DFT results

We ran r2SCAN on NaInSnF6 (P42nm, #102) and found that its in-plane electron effective mass m*ab is 1.1 m0 and its electron effective mass along c is 3.7 m0. When rhombohedral CsGeI3 is calculated with r2SCAN+rVV10, the in-plane electron effective mass m*ab is 0.39 m0 and the electron effective mass along c is 0.15 m0. When Ca3SbP (C2/m, #12) is calculated with r2SCAN+rVV10, the electron effective mass me* at 13° from the (001) normal is 0.43 m0, the electron effective mass along [010] is 0.70 m0 and the me* at 13° from a is 0.75 m0. We ran r2SCAN on Ca2GeO4 (P21/c, #14) and found that its electron eff. mass (4° off the (100) normal) is 0.45 m0, its electron effective mass along [010] is 0.46 m0 and its electron mass 4° off the c-axis is 0.47 m0. When Ba2LaV3O11 (P21/c) is calculated with r2SCAN, the electron effective mass along [010] is 2.9 m0 and the electron effective mass along c is 9.1 m0. We ran r2SCAN+U on Na3LiNiSeO6 (C2) and found that its electron effective mass me* at 3° to [101] is 0.53 m0, its electron effective mass along [010] is 0.59 m0 and its electron effective mass me* at 6° to [10−1] is 0.60 m0. When CsPCl6 (R-3m, #166) is calculated with r2SCAN+rVV10, the in-plane electron effective mass m*ab is 0.68 m0 and the electron effective mass along c is 5.8 m0. When LiSrPuSe3 (P21/m, #11) is calculated with r2SCAN+rVV10, the electron effective mass along [010] is 5.2 m0 and the conduction-band effective mass along a is 25 m0. When BaReO4Cl (Pmn21, #31) is calculated with r2SCAN, the electron effective mass along c is 6.6 m0 and the conduction-band effective mass along a is 14 m0. We ran r2SCAN on LuMoO4Br (P-1, #2) and found that its electron effective mass me* at 21° to [1−11] is 1.6 m0, its electron effective mass me* at 19° to [110] is 2.2 m0 and its electron effective mass me* at 19° to [1−1−1] is 2.6 m0. We ran r2SCAN+U+rVV10 on C5H6MnN2O6 (P21/c, #14) and found that its electron eff. mass (6° off the (100) normal) is 10 m0 and its electron effective mass along [010] is 12 m0. When NaTl4In3Br8 (R-3m, #166) is calculated with r2SCAN+rVV10, the in-plane electron effective mass m*ab is 0.30 m0 and the electron effective mass along c is 0.29 m0. When Al4GeS7 (Pmn21, #31) is calculated with r2SCAN, the electron effective mass along [010] is 0.54 m0, the conduction-band effective mass along a is 1.4 m0 and the electron effective mass along c is 1.5 m0. When Sn2SeCl2 (R-3m, #166) is calculated with r2SCAN+rVV10, the in-plane electron effective mass m*ab is 0.24 m0 and the electron effective mass along c is 1.5 m0. We ran r2SCAN on CsCuC2 (P42/mmc, #131) and found that its in-plane electron effective mass m*ab is 0.47 m0 and its electron effective mass along c is 0.49 m0.